Computed values

crystal  symmetry  case  method  remark  result
Fe$_{7}$Co$_{8}$Sn  Pm$\bar{3}$m, cubic  double counting: fixed, bands: r2scan, kelvin: 600  r2SCAN+DMFT at 600 K with a fixed double counting, paramagnetic  -  E$_{g}$ (DMFT, paramagnetic) 0.0 eV; largest PM-state long-lived site magnetic moment along one axis calculated with DMFT 2.48 μB; largest DMFT instantaneous on-site magnetic moment (z component) 2.71 μB
SnGe$_{4}$Se$_{5}$  Immm, orthorhombic  under uniaxial strain of +1% in the [001] direction  SOGGA11  -  mean atomic volume 22 Å3/atom
Y$_{4}$TiO$_{4}$Se$_{4}$  C2/m, monoclinic  -  DFT (r2SCAN)  -  m*$_{DOS}$ (electrons) 1.4 m₀; conduction band effective density of states N$_{c}$ at 300 K 4.2e+19 cm⁻³; energy separation to the next conduction band 1.17 eV; effective mass (holes) 0.70 m₀; valence-band density-of-states effective mass 1.8 m₀; N$_{V}$ (300 K) 5.9e+19 cm⁻³
tantalum disilicide  P3$_{2}$12, trigonal  palladium dopant on a tantalum site, 1/9 substitution  DFT-PBEsol  doubtful: the average over energy may be far from the value at the Fermi level itself, and can even change the other way  DOS within ~0.4 eV of E$_{F}$ 0.304 states/eV per atom